r2SCAN+rVV10 run on Ba2Ca2Sb2O (I4/mmm), at 300 K finished: frequency below which heat is carried in 100 nm grains (50%) = 60 cm-1, frequency below which heat is carried in 100 nm grains (90%) = 185 cm-1
r2SCAN+U run on α-chromium phosphate finished: vibrational free energy (50 K) = 97 meV/atom, vibrational free energy (100 K) = 96 meV/atom, vibrational free energy (200 K) = 91 meV/atom, vibrational free energy (298 K) = 81 meV/atom, vibrational free energy (600 K) = 18 meV/atom, vibrational free energy (1000 K) = -115 meV/atom
LDA run on B19 TiPd (Pmma) finished: lowest optical phonon at the zone centre (negative if imaginary) = 75.66 cm⁻¹
r²SCAN run on La4In3Sn (I4/mmm) finished: interband ε2 (3 eV) = 9.8, interband ε2 (5 eV) = 5.8
r2SCAN+rVV10 run on Ag2Hg2US6 (C2/m) finished: electron density of states mass = 22 m_e, effective density of conduction states at 300 K = 2.7e+21 per cm³, distance to the next conduction band = 0.07 eV, hole mass = 0.87 m_e, hole density of states mass = 1.3 m_e, effective density of valence states at 300 K = 3.8e+19 per cm³
r2SCAN shifted to the HSE06 gap run on LiScGa2Cl6 (P2_1/c) finished: refractive index at long wavelengths = 1.97, electronic permittivity = 3.89, refractive index at 589 nm = 2.04, birefringence at long wavelengths = 0.015, birefringence at 589 nm = 0.019, Abbe number = 21
r2SCAN shifted to the HSE06 gap run on Cs2Cu2Si8O19 (P2_1/m) finished: refractive index at 589 nm (along b) = 1.49, refractive index at 589 nm (at 34° from a) = 1.53, refractive index at 589 nm (at 29° from c) = 1.54
r²SCAN run on BeCd3HgTe5 (P1) finished: hole mass (harmonic mean over directions) = 0.214 m_e, highest zone-centre vibration of the computed cell = 403.7 cm⁻¹, energy of mixing from BeCd4Te5 and BeHg4Te5 in the I-4 structure = 1.424 meV/atom
r2SCAN+D3(BJ) run on PtZnC4N4 (P4_2/mcm) finished: volume = 19.0 Å³ per atom
r²SCAN run on Sr2Ca5Sn3N2 (Cmmm) finished: elastic constant (C11) = 99.1 GPa, elastic constant (C12) = 32.3 GPa, elastic constant (C13) = 18.8 GPa, elastic constant (C22) = 81.5 GPa, elastic constant (C23) = 20.7 GPa, elastic constant (C33) = 109 GPa
r2SCAN+rVV10 run on Rb2TiSe3 (Cmcm) finished: field gradient Vzz (Rb) = 3.56 ×10²¹ V/m², field gradient's asymmetry (Rb) = 0.87, quadrupole coupling size (Rb) = 11.5 MHz, highest NQR line (Rb) = 6.43 MHz, field gradient Vzz (Ti) = -1.29 ×10²¹ V/m², field gradient's asymmetry (Ti) = 0.52
r²SCAN run on Si2SeS3 (Cm) (remark: signs depend on the cell's orientation) finished: second-harmonic coefficient (d11) = 1.34 pm/V, second-harmonic coefficient (d33) = 0.90 pm/V, second-harmonic coefficient (d31) = 0.52 pm/V, second-harmonic coefficient (d32) = 0.41 pm/V, second-harmonic coefficient (d12) = 0.18 pm/V, second-harmonic coefficient (d13) = -0.01 pm/V
GGA-PBEsol run on Ru (R-3m), (0001) surface, 17.1 Å film finished: density of states within about 0.2 eV of the Fermi level = 0.984 states/eV per atom
r2SCAN0+SOC run on Ba2MgS3 (P-3m1) finished: theoretical band gap = 3.82 eV
r2SCAN+D4 run on C5H8O3 (C2/c) (remark: doubtful) finished: hole mass (harmonic mean over directions) = 2.972 m_e
HSE run on PdAgF4 (P2_1/c), neutral native Pd interstitial, supercell size: 24 atoms (remark: doubtful: the average over energy may be far from the value at the Fermi level itself, and can even change the other way) finished: density of states within about 0.4 eV of the Fermi level = 0.126 states/eV per atom
r²SCAN run on bismuth tetratitanate(40-3) slab (C2/m), O-terminated, with O and O beneath finished: surface energy = 0.80 J/m²
r2SCAN+D3(BJ) run on Ni2SeS3 (P-3m1), two-dimensional crystal, 1 layer thick finished: cleavage energy = 0.49 J/m²
vdW-DF-cx run on technetium ditelluride (C2/m) finished: volume = 24.1 Å³ per atom
G0W0 from r2SCAN run on La2NiN (Cmcm) finished: lifetime of electrons at 2 eV by G0W0 = 6.2 fs, inelastic mean free path of electrons at 2 eV by G0W0 = 1.2 nm, inelastic mean free path of electrons at 5 eV by G0W0 = 0.5 nm, lifetime of holes at 2 eV by G0W0 = 6.8 fs, inelastic mean free path of holes at 2 eV by G0W0 = 1.05 nm
r²SCAN run on Ta3VRu2 (P4/mmm) finished: permittivity at 633 nm (ε1) = 3.8, permittivity at 633 nm (ε2) = 28
an index that was given by hand run on V12CrSi3 (Pmmm), gap: HSE06 (remark: with an index that was given by hand) finished: mask's difference in best focus between two pitches = 10.1 nm, thickness for an optical density of 3 at 193 nm = 46 nm, contrast of the mask's dense lines = 92.5 %, film's refractive index n at 193 nm = 1.39, film's extinction coefficient k at 193 nm = 2.39
HSE run on theta-manganese mononitride, Cu on the Mn site, substituted fraction x = 1/16 finished: substitution energy = 2.70 eV
r²SCAN run on Zr6ZnAl (P4/mmm) finished: reflectance (450 nm) = 53 %, reflectance (550 nm) = 56 %, reflectance (633 nm) = 59 %, reflectance (650 nm) = 59 %